r²SCAN gives CaNb4Pd2 (P4/mmm) a magnetic moment of 0.00 μB/formula unit. LDA gives MnCo3 (Pmmm, #47) (remark: doubtful; another spin order may be lower) a magnetic moment of 1.05 μB/formula unit. r²SCAN gives CoBeSi (Pnma, #62) a magnetic moment of 0.00 μB/formula unit. r²SCAN predicts that NaZn2GaO4 (I-42m) has a magnetic moment of 0.00 μB/formula unit. r²SCAN predicts that Hf2Ti3S2 (C2/c, #15) has a magnetic moment of 0.00 μB/formula unit. r²SCAN+rVV10 predicts that zirconium trichloride (Cmcm, #63) has a magnetic moment of 0.00 μB/formula unit. r²SCAN gives Pd5Hg3 (Cmmm, #65) a magnetic moment of 0.00 μB/formula unit. GGA-PBE gives Mn2NiCuSb2 (P-4m2, #115) a magnetic moment of 8.60 μB/formula unit. r²SCAN gives BiTh2N2 (I4/mmm, #139) a magnetic moment of 0.00 μB/formula unit. WC predicts that BaCoSe2O8 (C2/m) (remark: another spin order may be lower) has a magnetic moment of 3.0 μB/formula unit. B3LYP gives InAl26P27 (F-43m) a magnetic moment of 0.00 μB/formula unit. r²SCAN predicts that CaPd2H2 (P-3m1, #164) has a magnetic moment of 0.00 μB/formula unit.